B1 Co1 Fe1(131) slab (No. 69) by r²SCAN -> ΔE_COOH* (r2SCAN) -1.48 eV, ΔE_HCOO* (r2SCAN) -1.90 eV, r2SCAN adsorption energy difference (COOH minus HCOO) 0.421 eV